[DFT (r2SCAN)] Sr6Al7O16 (I-43d): unit-cell volume (116 atoms) = 1884 Å³
[DFT (r2SCAN)] TaSbO5 (Pmc2_1, no. 26): unit-cell volume = 191.7 Å³, number of formula units Z = 2
[MACE-MPA-0+D3(BJ) (machine-learned potential)] In4GaNAs4 (Imm2, no. 44): cell volume = 487.0 Å³, number of atoms in the cell = 20
[vdW-DF3-opt1] HfTi2N2 (Immm, no. 71): cell volume V (Z = 2) = 121.4 Å³
[DFT (r2SCAN)] Rh3Be2As (P-3m1): cell volume (6 atoms) = 71.82 Å³
[DFT (r2SCAN)] β-Ti3Au (Pm-3n, no. 223): volume of the conventional unit cell (8 atoms) = 131.8 Å³, volume per atom = 16.47 Å³
[DFT (PBEsol)] LuSF (P4/nmm): conventional cell volume = 89.74 Å³, number of atoms in the cell = 6
[DFT (r2SCAN)] AuAsO4 (C2/c): unit-cell volume = 368.0 Å³, number of formula units Z = 4
[MACE-MPA-0+D3(BJ) (machine-learned potential)] PbSbO2I (Cmcm): cell volume V = 434.5 Å³, number of formula units Z = 4
[DFT (LDA)] PtPd2CoSi4 (Pm, no. 6): unit-cell volume (8 atoms) = 108.2 Å³
[hybrid DFT (HSE06)] Zr2PdSb3 (P-4m2): volume of the conventional unit cell (Z = 1) = 133.3 Å³
[DFT (r2SCAN)] In2AlP3 (Imm2, no. 44): unit cell volume = 285.5 Å³, number of formula units Z = 2, volume per atom = 23.79 Å³
[DFT (r2SCAN)] Nb12RuAl3 (Pmmm, no. 47): cell volume = 276.5 Å³, number of atoms in the cell = 16, volume per atom = 17.28 Å³
[DFT (PBE)] GeBi2S2Te2 (Imm2): unit cell volume (Z = 2) = 434.4 Å³
[BEEF-vdW] CoFCl (P2_1/m, no. 11): unit cell volume = 110.2 Å³, number of atoms in the cell = 6
[DFT (PBEsol)] Na2LiClBr2 (P3m1, no. 156): volume of the conventional unit cell (Z = 1) = 135.7 Å³
[DFT (r2SCAN)] CrIrSbO6 (P-42_1m, no. 113): unit-cell volume = 193.5 Å³, number of atoms in the cell = 18
[DFT (r2SCAN)] OsSi2P4 (Pmn21): cell volume (14 atoms) = 231.7 Å³, volume per atom = 16.55 Å³
[DFT (PBEsol)] YBiV2O8 (I-4m2, no. 119): cell volume (Z = 2) = 328.9 Å³
[hybrid DFT (HSE06)] Fe4Al2O9 (P-3c1): unit-cell volume = 285.9 Å³, number of atoms in the cell = 30
[HSEsol] AgPb7Al16Te32 (I422, no. 97): unit cell volume (Z = 2) = 3446 Å³
[DFT (r2SCAN)] Rb3Cu2HgF9 (P-3m1, no. 164): volume of the conventional unit cell (15 atoms) = 224.7 Å³
[PET-OMat-S (machine-learned potential)] Cr3Sn (P6_3/mmc, no. 194): unit cell volume (Z = 2) = 113.3 Å³
[hybrid DFT (HSE06)] Si3F10 (C2): volume of the unit cell (Z = 8) = 2033 Å³, volume per atom = 19.55 Å³
[MACE-MPA-0 (machine-learned potential)] Ba2ZrTiO6 (P4/mmm, no. 123): conventional cell volume = 143.1 Å³, number of formula units Z = 1, volume per atom = 14.31 Å³
[DFT (r2SCAN)] Pr7ScNb8O32 (C2, no. 5): cell volume V = 1278 Å³, number of formula units Z = 2
[MACE-MPA-0+D3(BJ) (machine-learned potential)] cubic RbPbI3: unit cell volume = 249.9 Å³, number of atoms in the cell = 5, volume per atom = 49.99 Å³
[vdW-DF3-opt2] Na2AsSe2S (C2/m, no. 12): conventional cell volume = 620.2 Å³, number of formula units Z = 4
[MS0] Li2CdSn (F-43m): volume of the conventional unit cell (16 atoms) = 299.3 Å³
[PET-MAD-S 1.6 (machine-learned potential)] B3NP2 (P3m1, no. 156): cell volume V (Z = 1) = 58.89 Å³
[r2SCAN+rVV10] Na3SnCl7 (Cm, no. 8): unit cell volume (Z = 2) = 626.3 Å³, volume per atom = 28.47 Å³
[SevenNet-l3i5+D3(BJ) (machine-learned potential)] Sr2OBr2 (Ibam, no. 72): volume of the conventional unit cell (20 atoms) = 545.4 Å³